DFT results

* CdAu5 in F-43m: GGA-PBEsol lowest zone-centre optic mode frequency (negative when imaginary) -45.30 cm⁻¹
* Sn2CuAg in P-3m1: GGA-PBEsol (remark: without LO-TO splitting) highest Γ-point phonon frequency 204 cm⁻¹